Mg2HfO4 (C2/m), Al on Hf's site
functional: r2SCAN with HSE06 band edges
remark: further charges may be stable
PL FWHM (300 K, electron capture, initial charge 0): 0.78 eV

ferroelectric LiNbO3, As replacing Nb
functional: r2SCAN with HSE06 band edges
free-to-bound emission linewidth at 300 K (hole capture in charge state -2): 0.66 eV

O6 Pb2 Ti1 Zr1 (R3m, rhombohedral), interstitial Ni atom
functional: r2SCAN with HSE06 band edges
remark: further charges may be stable
free-to-bound emission linewidth at 300 K (hole capture in charge state +1): 0.63 eV

Au1 I4 K1 O12 (C2, monoclinic), vacant O site, site 4c at 0.03 0.43 0.2
functional: r2SCAN with HSE06 band edges
remark: further charges may be stable
PL FWHM (300 K, electron capture, initial charge +1): 0.56 eV

brannerite-type MgV2O6 (C2/m, monoclinic), Mo replacing vanadium
functional: r2SCAN with HSE06 band edges
free-to-bound emission linewidth at 300 K (hole capture in charge state 0): 0.48 eV

Ag2 Mg1 S4 Si1 (I-4, tetragonal), Ni replacing Mg
functional: r2SCAN with HSE06 band edges
remark: further charges may be stable
free-to-bound emission linewidth at 300 K (hole capture in charge state -1): 0.28 eV

Mg2Te2O7 (Cm), F on O's site, site 4b at 0.39 0.19 0.68
functional: r2SCAN with HSE06 band edges
PL FWHM (300 K, electron capture, initial charge 0): 0.77 eV

Ag2 O11 Ta4 (R-3c, rhombohedral), Ta antisite on the Ag site
functional: r2SCAN with HSE06 band edges
remark: further charges may be stable
free-to-bound emission linewidth at 300 K (hole capture in charge state +3): 0.64 eV